Formula; Space group; Method; Remark; Magnetic moment [μB/formula unit]
NaLiAg₂Te₂; Pmc2₁; r2SCAN+rVV10; -; 0.00
barium iron tantalate; P4/mmm; LDA; not the ground state; 4.00
VCr₂Ga; Ama2; r2SCAN; -; 0.47
LiSrBi; P-62m; HSE06; -; 0.00
tin monoxide; Cmcm; PBE; -; 0.00
MnCoTe2; P-3m1; PBEsol; doubtful: it relaxed to a cell whose proportions differ from the given one's by over 8%; 3.02
SrNi₄Ge₂; I4/mcm; PBE; -; 0.00
Na₂Ni₂NpS₄; C2/m; r2SCAN; -; 0.00
VPt₃; P6₃/mmc; PBEsol; other calculations of this phase find no net moment; 0.55
CrCo₈; I4/mmm; PBEsol; "doubtful; another spin order may be lower"; 8.50
Ag₂LaNdO₄; I-4m2; PBEsol; another spin order may be lower; 2.88
KCoUN₃; P2₁/m; r2SCAN; -; 0.00
cubic double perovskite Ba₂YbTaO₆; -; r2SCAN+D3; -; 1.0
CrMnCu₆; P4/mmm; LDA; not the ground state; 7.89
KGeSb; R-3m; r2SCAN+rVV10; -; 0.00
RuFe3Sn4; R3; LDA; another spin order may be lower; 4.13